RaCuSi (P213) by r2SCAN meta-GGA -> unit cell volume 305.0 Å³, number of formula units Z 4
K2MgF2Cl2 (I4/mmm) by vdW-DF2 -> unit cell volume (Z = 2) 347.9 Å³, volume per atom 24.85 Å³
Cs3ClBr2 (P-3m1) by WC -> unit cell volume (6 atoms) 269.8 Å³
CoPtB2 (C2/m) by DFT (PBEsol) -> unit cell volume 146.2 Å³, number of formula units Z 4
berndtite (stannic sulfide) (P-3m1) by vdW-DF-cx -> unit cell volume (Z = 1) 68.22 Å³
platinic oxide (Pnma) by r2SCAN meta-GGA -> unit cell volume 135.5 Å³, number of atoms in the cell 12
rutile germanium(IV) oxide (P42/mnm) by SevenNet-0+D3(BJ) (machine-learned potential) -> unit cell volume 57.45 Å³, number of atoms in the cell 6, volume per atom 9.575 Å³
CaSnHf2O6 (Amm2) by r2SCAN meta-GGA -> unit cell volume (20 atoms) 270.5 Å³, volume per atom 13.53 Å³
BeZn3S4 (P3m1) by PET-OMat-S (machine-learned potential) -> unit cell volume 150.3 Å³, number of formula units Z 1
TiTeS (Cm) by rVV10 -> unit cell volume 439.1 Å³, number of formula units Z 6
MgCd3Te4 (P-43m) by LAK -> unit cell volume 294.0 Å³, number of formula units Z 1, volume per atom 36.75 Å³
CsRb3Tl2In2Te4 (Pm) by HSE06 hybrid DFT -> unit cell volume 527.8 Å³, number of atoms in the cell 12
ordered Al0.5In1.5O3 (Cm) by DFT (PBEsol) -> unit cell volume (20 atoms) 243.1 Å³, volume per atom 12.16 Å³
ScZrP2 (R-3m) by r2SCAN meta-GGA -> unit cell volume (hexagonal axes, 12 atoms) 223.3 Å³
Li4AsH (I41/a) by DFT (PBE) -> unit cell volume (24 atoms) 362.9 Å³
KCuThSe3 (Cmcm) by r2SCAN meta-GGA -> unit cell volume 670.1 Å³, number of atoms in the cell 24, volume per atom 27.92 Å³
Cd2Zn3O5 (R3m) by HSE06 hybrid DFT -> unit cell volume (hexagonal axes) 407.0 Å³, number of formula units Z 3, volume per atom 13.57 Å³
In2AlBAs4 (Amm2) by PET-OMAD-S (machine-learned potential) -> unit cell volume (Z = 2) 364.6 Å³
chalcopyrite copper gallium ditelluride (I-42d) by DFT (PBEsol) -> unit cell volume 428.9 Å³, number of formula units Z 4, volume per atom 26.80 Å³
Mn5Al8 (I4/m) by r2SCAN meta-GGA -> unit cell volume 365.0 Å³, number of formula units Z 2
Co2VAsO7 (Cm) by PBE+U -> unit cell volume (22 atoms) 273.5 Å³, volume per atom 12.43 Å³
Pd2Cu2Ag3 (Cm) by EAM (force field) -> unit cell volume 210.4 Å³, number of atoms in the cell 14
Mn6Fe7 (C2/m) by r2SCAN meta-GGA -> unit cell volume 326.8 Å³, number of atoms in the cell 26
Sr2BrCl2I (P-6m2) by r2SCAN meta-GGA -> unit cell volume (6 atoms) 265.9 Å³, volume per atom 44.31 Å³